First-principles data

Q: What does DFT-HSE06 give for Ba3Pb2TiO9 [#164]?
A: The unit-cell volume (Z = 1) is 216.9 Å³ and the volume per atom is 14.46 Å³.

Task: estimate the DFT-r2SCAN result for YCuGa [#12].
Answer: unit-cell volume 226.1 Å³ and number of formula units Z 4

Q: What does SevenNet-l3i5 (machine-learned potential) give for Rb2PdCuCl6 [Fm-3m]?
A: The unit-cell volume (Z = 4) is 980.4 Å³.

Q: What does DFT-r2SCAN give for Y2ZnO4 [#227]?
A: The unit-cell volume (Z = 8) is 795.2 Å³ and the volume per atom is 14.20 Å³.